Simulation summary

crystal; space group; case; observed; theory; remark; result
Sc2Pd7Au3; No. 69; -; -; r2SCAN meta-GGA; -; "Bader volume averaged over Sc sites 10.0 Å3; Bader volume averaged over Pd sites 16.9 Å3; Bader volume averaged over Au sites 18.6 Å3"
MgAu4P2; No. 136; -; -; EV93; -; electronic DOS in a window of about ±0.4 eV centered on the Fermi energy 0.162 states/eV per atom
BaPt2Al5; Immm; -; -; r2SCAN meta-GGA; -; "a-axis resistivity at 300 K 18 μΩ cm; b-axis resistivity at 300 K 35 μΩ cm; electrical resistivity along the c axis at 300 K 41 μΩ cm"
boron subarsenide (B6As); -; carbon replacing arsenic; -; HSE06 hybrid DFT; -; "(-/0) thermodynamic transition level above the valence band edge 0.14 eV; (-/0) thermodynamic transition level below the conduction band edge 3.26 eV"
NASICON-type BaZr4(PO4)6; -; -; -; r2SCAN shifted to the HSE06 gap; -; "refractive index perpendicular to the c axis at 589 nm 1.68; n (E ∥ c, λ = 589 nm) 1.70"
c-BAs; -; silicon replacing boron, in the growth environment that most promotes this defect; -; r2SCAN with HSE06 band edges; further charges may be stable; "charge-state +1 formation energy (EF at the VB maximum) 0.92 eV; charge-state 0 formation energy (EF at the VB maximum) 2.70 eV"
Rb3CeU2O9; P3m1; -; -; r2SCAN+U; -; formation energy -3.08 eV per atom
LiMnCl3; No. 148; -; -; r2SCAN meta-GGA; -; "calculated density 2.72 g/cc; formation energy with respect to competing phases 13 meV atom⁻¹; energy of cohesion 3.53 eV per atom"
Mg5VO6; No. 12; -; -; r2SCAN+U; -; cV(298 K) 0.829 J g⁻¹ K⁻¹
Mg5S4Se(100) surface; No. 139; thickness t = 3.7 Å; -; DFT-LDA; -; conduction band minimum below the vacuum level 3.63 eV
Al; No. 225; diffusion of the Ge(Al)-V(Al) complex, fcc; Al (phase not stated): activation energy of diffusion 28.98 kcal/mol (single crystal, for Ge, 674 to 926 K, radioactive tracer); r2SCAN meta-GGA; -; "energy barrier for three-dimensional migration 0.81 eV; highest solute-jump saddle-point energy Esp 0.47 eV; activation energy for diffusion 1.45 eV; monovacancy formation energy 0.79 eV; dopant–vacancy binding energy (positive for a bound pair) 0.15 eV"
BaNiCuZn; No. 160; -; -; r2SCAN meta-GGA; -; "small-sphere absorption in water over the 400–700 nm range 24 μm²/μm³; small-sphere absorption in water over the 700–1350 nm range 6.4 μm²/μm³"
Cs2RbRuF6; No. 225; -; -; r2SCAN meta-GGA; -; net magnetization 0.058 T
AuOsBr6; No. 12; -; -; r2SCAN+rVV10; -; "hole effective mass mh* at 9° to the [101] axis 1.3 m_0; mh* along b 2.5 m_0; hole effective mass mh* at 8° to the [10−1] axis 10 m_0"
Y6CoPt2; No. 14; -; -; r2SCAN meta-GGA; -; (ρλ)_max (worst transport axis) 34.1 ×10⁻¹⁶ Ω m²
Li2AcReN4; No. 31; -; -; r2SCAN meta-GGA; -; "me*[001] 1.4 m_0; electron m* (∥ b) 4.0 m_0; electron mass parallel to the a-axis 5.1 m_0"